Simulation summary

PbMgF4 (Cmc21) by PBE0 -> unit cell volume 331.9 Å³, number of atoms in the cell 24
cadmium monosulfide (CdS) (Pmmn) by r2SCAN -> unit-cell volume (Z = 6) 332.6 Å³, volume per atom 27.71 Å³
La₂MgPd (Fm3̄m) by r2SCAN -> unit cell volume 442.9 Å³, number of formula units Z 4, volume per atom 27.68 Å³
BeMg₄Se₅ (I4̄) by HSE06 -> cell volume V (Z = 2) 482.7 Å³, volume per atom 24.13 Å³
Na₂Be(CO₃)₂ (P1̄) by r2SCAN+rVV10 -> unit-cell volume (Z = 2) 236.7 Å³
TiWFe₄ (F4̄3m) by r2SCAN -> cell volume V 310.3 Å³, number of atoms in the cell 24
Cs₃NaHf₂O₆ (Ima2) by r2SCAN -> volume of the unit cell 1000 Å³, number of atoms in the cell 48
Li₃Ga₂ (R3̄m) by PET-OMat-S (machine-learned potential) -> volume of the conventional unit cell (hexagonal axes) 226.9 Å³, number of atoms in the cell 15
Cu₂MnHfS₄ (C2/m) by r2SCAN+rVV10 -> cell volume V 289.0 Å³, number of formula units Z 2
Mg11Au4In9 (Cmmm) by r2SCAN -> unit cell volume (48 atoms) 1020 Å³
TiNbTa4C6 (C2/m) by TM -> unit cell volume 261.4 Å³, number of formula units Z 2
Pt₇PdGeSi₇ (Pm) by PET-MAD-S 1.6 (machine-learned potential) -> cell volume V (16 atoms) 244.4 Å³
NbPt3 (Pm-3m) by r2SCAN+SOC -> volume of the unit cell (4 atoms) 62.64 Å³
La₂BiSbO₄Te₂ (Amm2) by SevenNet-l3i5 (machine-learned potential) -> unit-cell volume 426.5 Å³, number of atoms in the cell 20
In₅P₂As₂Sb (I4̄m2) by PBEsol -> conventional cell volume (20 atoms) 565.1 Å³
CsMgAlF₆ (F4̄3m) by r2SCAN -> unit-cell volume (36 atoms) 502.2 Å³
In3NPSb (P3m1) by revPBE+D3(BJ) -> unit cell volume (6 atoms) 148.3 Å³, volume per atom 24.72 Å³
TiNiP₂ (Pnma) by r2SCAN -> unit cell volume (16 atoms) 211.5 Å³
In₄PAs₂Sb (Pmm2) by LDA -> conventional cell volume 226.7 Å³, number of formula units Z 1
Pd₂B (I4/mcm) by r2SCAN -> conventional cell volume 140.8 Å³, number of atoms in the cell 12
B2 LaCd by PBEsol -> unit cell volume 57.77 Å³, number of atoms in the cell 2, volume per atom 28.88 Å³
LaPt2GePb (Pmm2) by PET-MAD-S 1.6 (machine-learned potential) -> conventional cell volume (10 atoms) 218.1 Å³
K₃LuV₂O₈ (P3̄m1) by PBEsol -> unit cell volume 221.7 Å³, number of formula units Z 1
MgHfPtZn (F-43m) by LAK -> volume of the unit cell 276.3 Å³, number of formula units Z 4, volume per atom 17.27 Å³
RbKBeI₄ (P2₁/m) by r2SCAN+rVV10 -> volume of the unit cell (Z = 2) 542.9 Å³
RbNbH₂Cl₈ (P1̄) by r2SCAN+rVV10 -> unit-cell volume 309.6 Å³, number of atoms in the cell 12
RbZn₂Al₂ (I4/mmm) by LDA -> unit-cell volume (10 atoms) 218.1 Å³, volume per atom 21.81 Å³
Si₂Se (Pmmn) by rev-vdW-DF2 -> cell volume (6 atoms) 131.8 Å³
Al2PSb (P3m1) by PBEsol -> unit cell volume 98.02 Å³, number of atoms in the cell 4
strontium metasilicate (SrSiO₃) (Pm3̄m) by rigid-ion Morse (force field) -> unit cell volume (5 atoms) 52.28 Å³
Sn₂TiS₂Se₄ (P3m1) by vdW-DF3-opt2 -> conventional cell volume (Z = 1) 213.7 Å³
tetragonal BiOCl (P4/nmm) by optB86b-vdW -> unit-cell volume (Z = 2) 112.7 Å³